First-principles data

When Ba6Sc2Ga4O15 [No. 13] is calculated with r²SCAN, the r2SCAN-calculated ε_inf is 3.82. When zirconium(IV) fluoride (ZrF4) [No. 14] is calculated with r²SCAN, the energy above the ground-state hull is 0.0 meV per atom, the E_coh is 5.89 eV per atom and the D_calc is 4.62 g/cm3. Experimentally, ZrF4 (C2/c) has a cohesive energy of 5.85 eV per atom (heats of formation). Experimentally, ZrF4 (monoclinic, C2/c) has a density of 4.54 g/cm³. We ran r²SCAN+rVV10 on K2HgSnTe4 [No. 121] and found that its D_calc is 5.58 g/cm3, its E_hull (compound itself excluded from the hull) is -24 meV per atom and its E_coh is 2.70 eV per atom. We ran LDA on Na3LuBr6 [No. 146] and found that its calculated minimum direct band gap is 4.120 eV. We ran HSE on Ca2NpVO6 [No. 14] and found that its calculated minimum direct band gap is 2.09 eV. When Sc3MgPt2 [No. 26] is calculated with r²SCAN, the interband imaginary permittivity ε″ at 3 eV is 8.7 and the interband imaginary permittivity ε″ at 5 eV is 10. We ran r²SCAN on NbO(PO4) [P4/n] and found that its energy above the ground-state hull is 0.0 meV per atom, its E_coh is 6.12 eV per atom and its D_calc is 4.00 g/cm3. We ran r²SCAN on Ti8Sn2C3N3 [No. 164] and found that its position of the reflectivity dip is 720 nm and its dip reflectance is 58 %. When Ba2Cu3Al5 [Ibam] is calculated with r²SCAN, the position of the reflectivity dip is 400 nm and the dip reflectance is 48 %. When ZrIrZnAl [No. 216] is calculated with r²SCAN, the dNN(Ir–Al) is 2.74 angstrom, the dNN(Zr–Ir) is 2.74 angstrom and the dNN(Zr–Zn) is 2.74 angstrom. When Cs2CrRhS4 [No. 15] is calculated with r²SCAN+rVV10, the dNN(Cr–S) is 2.13 angstrom, the dNN(Rh–S) is 2.30 angstrom and the dNN(Cs–S) is 3.42 angstrom. When LaScAl2 [No. 225] (using the LaScZn2 cell parameters) is calculated with LDA, the density of electronic states g(E) within roughly 0.2 eV on either side of the Fermi level is 0.356 states/eV per atom and the mean Fermi speed is 4.168 10⁵ m/s. We ran r²SCAN+rVV10 on the (001) surface of AuSbTe [C2/c] (ending in Te over Au) and found that its energy of filled surface states above the top of the valence band is 0.15 eV and its tensile surface stress τ averaged over in-plane directions is 0.7 N/m. We ran r²SCAN on V4Ru5Si [P4/mmm] and found that its vanadium 3d occupation number per atom is 3.8, its centre of gravity of the occupied V 3d states with respect to the Fermi energy is -2.73 eV, its ruthenium 4d occupation number per atom is 7.4, its centre of gravity of the occupied Ru 4d states with respect to the Fermi energy is -3.56 eV, its silicon 3p occupation number per atom is 2.7 and its centre of gravity of the occupied Si 3p states with respect to the Fermi energy is -5.26 eV. We ran OFR2 on Ti2MoNbC4 [No. 99] and found that its enthalpy of formation is -0.72 eV per atom. When Ca2Pt3Au3Al4 [No. 65] is calculated with r²SCAN+D3(BJ)-ATM, the average volume per atom is 18.3 Å^3/atom. When Ba2NiAu6Ge [No. 166] is calculated with r²SCAN, the optical absorption per unit volume of a small spherical particle in water between 400 and 700 nm is 20 μm²/μm³ and the optical absorption per unit volume of a small spherical particle in water between 700 and 1350 nm is 7.5 μm²/μm³. We ran r²SCAN+rVV10 on Lu4CNO2 [I4/mmm] (remark: doubtful: it includes the strain energy of another functional's geometry) and found that its enthalpy of formation is -2.42 eV per atom. We ran PET-OMAD-S (machine-learned potential) on Ge5C [No. 187] and found that its lowest zone-center optical phonon frequency (negative if imaginary) is 38.05 cm-1. We ran r²SCAN+U on Ca2ScWO6 [No. 14] and found that its enthalpy of formation is -3.18 eV per atom. When Ba4Ir3O10 [Cmce] is calculated with r²SCAN, the average vibrational frequency of the barium atoms is 98 cm-1, the average vibrational frequency of the iridium atoms is 187 cm-1 and the average vibrational frequency of the oxygen atoms is 390 cm-1. When layered double perovskite Cs4CdSb2Cl12 is calculated with r²SCAN+rVV10 and r²SCAN, the Fröhlich α (electrons) is 3.27, the polaron binding energy for electrons is 79 meV, the effective mass of the electron polaron is 1.0 m_e, the hole Fröhlich coupling constant is 5.73 and the average LO phonon energy is 23 meV. We ran r²SCAN on HfTa2Nb2 [No. 166] and found that its real dielectric function ε1(633 nm) is -6.7 and its imaginary relative permittivity (2nk) at 633 nm is 9.2. When GaMo3N5 [No. 8] is calculated with r²SCAN+rVV10, the D_calc is 7.66 g/cm3, the E_hull (compound itself excluded from the hull) is 77 meV per atom, the E_coh is 5.57 eV per atom and the DOS(EF) is 0.08 per eV per atom. When spinel dimagnesium silicate is calculated with r²SCAN, the η of the EFG at O is 0.00, the magnitude of e²qQ/h at the O site is 5.17 MHz and the O NQR frequency ν_NQR (highest line) is 1.55 MHz. When La2Pd4As3Sb [P-4m2] is calculated with LDA, the density of electronic states g(E) within roughly 0.2 eV on either side of the Fermi level is 0.439 states/eV per atom. When SrPdSb2 [No. 63] is calculated with r²SCAN+rVV10, the position of the reflectivity dip is 460 nm and the dip reflectance is 36 %. When Hg3SSe2 [No. 156] (+1% [0001] uniaxial strain) is calculated with GAM, the energy difference ΔE with respect to the unstrained lattice is 0.416 meV per atom and the stress along the uniaxial loading direction (positive for tension) is 0.518 GPa. We ran r²SCAN+U+rVV10 on Cs3HgMn2Cl9 [No. 166] and found that its dNN(Mn–Cl) is 2.52 angstrom, its dNN(Hg–Cl) is 2.66 angstrom and its dNN(Cs–Cl) is 3.63 angstrom. We ran r²SCAN on TaPt2Zn2 [No. 65] and found that its reflectivity for light of wavelength 450 nm is 46 %, its reflectivity for light of wavelength 550 nm is 51 %, its reflectivity for light of wavelength 633 nm is 56 % and its reflectivity for light of wavelength 650 nm is 57 %. When Nb(110) [Im-3m] on top of LaLuO3(100) [Pnma] is calculated with r²SCAN+rVV10 (remark: this method failed a lab check: work of separation), the interface separation energy is 2.00 J m⁻². We ran HSE06+BSE on ordered Cs0.5Rb0.5O [No. 44] and found that its binding energy of the first direct exciton is 1.311 eV and its lowest bright exciton energy is 2.070 eV.